First-principles data

| Crystal | Space group | Method | Remark | Result |
|---|---|---|---|---|
| Mn2SSe | P-6m2, #187 | SevenNet-l3i5 (machine-learned potential) | doubtful: it relaxed to a cell whose proportions differ from the given one's by over 8% | unit-cell volume (4 atoms) 72.17 Å³; volume per atom 18.04 Å³ |
| Se | C2/m | GGA-PBE | - | unit-cell volume (6 atoms) 138.5 Å³; volume per atom 23.09 Å³ |
| Al3As2Sb | Imm2, #44 | WC | - | unit-cell volume 303.7 Å³; number of formula units Z 2 |
| Nd3W2N6 | I4/mmm | r²SCAN | - | unit-cell volume (Z = 2) 308.7 Å³ |
| LiAlSe2 | P-4m2, #115 | GGA-PBEsol | - | unit-cell volume (4 atoms) 90.45 Å³ |
| WOBr3 | C2/m, #12 | rVV10 | - | unit-cell volume 503.6 Å³; number of atoms in the cell 20 |
| Ti3Ni3Ge2Si | Imm2, #44 | GGA-PBEsol | - | unit-cell volume 258.6 Å³; number of atoms in the cell 18; volume per atom 14.37 Å³ |
| wurtzite GaP | P6_3mc, #186 | GFN1-xTB (tight binding) | - | unit-cell volume 90.16 Å³; number of atoms in the cell 4; volume per atom 22.54 Å³ |